Calculated properties

1. CuF6K3 [P21/c]: r²SCAN volume of the conventional unit cell 319.2 Å³, number of formula units Z 2
2. cubic EuO3Ti: optB88-vdW volume of the conventional unit cell (Z = 1) 59.90 Å³
3. F4LiMn [I41md]: r²SCAN+U unit cell volume 266.9 Å³, number of atoms in the cell 24
4. CuMgY2 [Cmcm]: r²SCAN unit cell volume 392.8 Å³, number of atoms in the cell 16
5. BiGaO6Se [P312]: LDA conventional cell volume 106.2 Å³, number of atoms in the cell 9
6. Nb2O15Sr5Ta2 [P-3m1]: r²SCAN volume of the unit cell (24 atoms) 319.9 Å³, volume per atom 13.33 Å³
7. Mo5Nb4Ta [P4/mmm]: r²SCAN cell volume 166.7 Å³, number of formula units Z 1, volume per atom 16.67 Å³
8. AcN7P2Si2 [Pmn21]: r²SCAN unit cell volume 284.6 Å³, number of atoms in the cell 24
9. GeSSe [I212121]: GGA-PBEsol unit cell volume (12 atoms) 302.4 Å³
10. Mn2O8SSe [Amm2]: GGA-PBEsol unit cell volume (Z = 2) 300.1 Å³
11. La3YO6 [P3m1]: GGA-PBE unit-cell volume 159.7 Å³, number of formula units Z 1
12. Ga2GeNi3 [C2/m]: r²SCAN cell volume V 964.8 Å³, number of atoms in the cell 72